We ran HSE06+SOC on p-type carriers in MgCd$_3$O$_4$ [Cmmm, No. 65] and found that its 300 K Seebeck coefficient when doped to 1e+18 carriers per cubic centimeter is 662 μV/K, its 300 K Seebeck coefficient when doped to 1e+19 carriers per cubic centimeter is 466 μV/K, its 300 K Seebeck coefficient when doped to 1e+20 carriers per cubic centimeter is 280 μV/K and its 300 K Seebeck coefficient when doped to 1e+21 carriers per cubic centimeter is 128 μV/K.
We ran Stillinger-Weber (force field) on Zn$_2$Cd$_4$SeTe$_5$ [P3m1, No. 156] (under biaxial strain of -3% in the (0001) plane) and found that its lowest zone-center optical phonon frequency (negative if imaginary) is 26.73 1/cm.
When Ag$_3$RhF$_6$ [Fmmm, No. 69] is calculated with r²SCAN, the electron effective mass for density of states calculations is 0.63 m0, the N$_C$ (300 K) is 1.3e+19 per cm³, the energy distance from the lowest conduction band to the next is 1.47 eV, the hole mass is 3.0 m0, the effective hole mass for density of states calculations is 3.6 m0 and the effective density of states for holes at T = 300 K is 1.7e+20 per cm³.
We ran r²SCAN on FrGaGe [P$\bar{6}$m2, No. 187] and found that its ratio of absorption cross-section to particle volume for a small sphere suspended in water at wavelengths of 400 to 700 nm is 10 μm²/μm³ and its ratio of absorption cross-section to particle volume for a small sphere suspended in water at wavelengths of 700 to 1350 nm is 6.6 μm²/μm³.
When Cs$_2$TlBiO$_4$ [I$\bar{4}$, No. 82] is calculated with r²SCAN, the per-atom electron population of the occupied Cs(5p) states is 5.9, the centroid of the occupied Cs 5p PDOS (E$_{VBM}$ = 0) is -8.65 eV, the per-atom electron population of the occupied Tl(6s) states is 0.9, the centroid of the occupied Tl 6s PDOS (E$_{VBM}$ = 0) is -6.06 eV, the per-atom electron population of the occupied Tl(6p) states is 0.9 and the centroid of the occupied Tl 6p PDOS (E$_{VBM}$ = 0) is -3.57 eV.
We ran MACE-MPA-0 (machine-learned potential) on W$_3$Fe$_5$ [P4/mmm, No. 123] (under an applied pressure of 1.5 GPa) and found that its lowest zone-center optical phonon frequency (negative if imaginary) is 66.09 1/cm.
When vanadium at the gold position in L12-ordered Au$_3$Cu (substituted fraction x = 1/24) is calculated with GGA-PBEsol (remark: doubtful), the total spin magnetic moment of the cell is 3.148 μB.
When HgCdTe$_2$ [Pbam, No. 55] is calculated with r²SCAN, the magnetic moment per atom is 0.00 Bohr magnetons per atom.
We ran r²SCAN on Ti$_2$GeSi$_3$ [C222$_1$, No. 20] and found that its 0 K compliance matrix element S$_{11}$ is 3.56 1/TPa, its 0 K compliance matrix element S$_{22}$ is 3.39 1/TPa, its 0 K compliance matrix element S$_{33}$ is 2.80 1/TPa, its 0 K compliance matrix element S$_{12}$ is -0.16 1/TPa, its 0 K compliance matrix element S$_{13}$ is -0.79 1/TPa and its 0 K compliance matrix element S$_{23}$ is -0.22 1/TPa.
When YAP (yttrium orthoaluminate) is calculated with GGA-PBEsol, the conduction-band effective mass is 1.49 m0.
When Sr$_2$NiSbO$_6$ [C2/m, No. 12] is calculated with HSE, the max. abs. magnetic moment per Ni atom (within atomic spheres) is 1.03 μB.
When RbUBr$_5$ [C2/c, No. 15] is calculated with r²SCAN+U, the minimum uranium–bromine bond distance d$_{min}$ is 2.72 Å and the minimum rubidium–bromine bond distance d$_{min}$ is 3.46 Å.
When SrPd$_2$Si$_2$ [Fddd, No. 70] is calculated with r²SCAN, the reflectivity at 450 nm is 32 %, the reflectivity at 550 nm is 51 %, the reflectivity at 633 nm is 62 % and the reflectivity at 650 nm is 64 %.
When TlLaCu2F8 [I422] is calculated with HSE, the computed minimum vertical gap between the valence and conduction bands is 4.02 eV and the computed band gap including spin-orbit coupling is 3.98 eV.
We ran r²SCAN+rVV10 with HSE06 band edges on $\mathrm{Se_{Te}}$ in AgCuGa$_2$Te$_2$Se$_2$ [C2, No. 5] (in the growth environment that most promotes this defect) and found that its formation energy (E$_F$ = E$_g$/2) is 0.00 eV.
When SrYNi$_{10}$ [Pmmm, No. 47] is calculated with r²SCAN, the density of states at the Fermi level is 0.76 per eV per atom.
We ran r²SCAN on K3DySi2O7 [P63/mcm] (remark: 4f levels left out) and found that its formation energy relative to the convex hull is 0.0 meV/atom and its volumetric mass density is 3.70 g/cm³.
When PbPa$_2$O$_6$ [P$\bar{3}$m1, No. 164] is calculated with HSE, the computed band-gap energy is 3.80 eV.
We ran r²SCAN with the coupling to phonons on LiBa2In7 [P-4m2] and found that its Sommerfeld constant from r2SCAN with any spin-orbit coupling correction included is 12.31 mJ/(mol K²).
We ran r²SCAN with HSE06 band edges on $\mathrm{V_{Cd}}$ in CdGaPS [R3m, No. 160] (remark: further charges may be stable) and found that its number of unpaired electrons in the +1 charge state is 1, its number of unpaired electrons in the -1 charge state is 1 and its number of unpaired electrons in the -2 charge state is 0.00.
When Se on S's site in TiS3 [P21/m] (site 2e at 0.62 0.25 0.83, in the growth that favours it most) is calculated with r²SCAN+rVV10 with HSE06 band edges, the formation energy in the 0 charge state with the Fermi level at the valence band maximum is 0.24 eV.
When InGeTe$_3$ [R$\bar{3}$, No. 148] is calculated with r²SCAN+rVV10, the Ge–Ge nearest-neighbor distance is 2.41 Å, the minimum germanium–tellurium bond distance d$_{min}$ is 2.58 Å and the minimum indium–tellurium bond distance d$_{min}$ is 3.01 Å.
When Ge$_3$As$_4$ [I$\bar{4}$2m, No. 121] is calculated with r²SCAN, the incompressibility is 51 GPa.
When In2VF6 [P21/c] is calculated with r²SCAN+U, the shear modulus of elasticity is 11.8 GPa, the elastic modulus (E) is 29.8 GPa, the Poisson ratio is 0.26, the volumetric mass density is 4.26 g/cm³, the bulk modulus under hydrostatic loading is 17.7 GPa and the universal elastic anisotropy index is 1.3.